First-principles data

According to r2SCAN meta-GGA, rhombohedral Na4Ce3PmS8 (R-3m) has a formation energy of -2.1 eV/atom.

According to HSE06 hybrid DFT, monoclinic KFe(SO4)2·H2O (P21/m) has a sizes of the largest moments within atomic spheres (Fe) of 4.08 μB.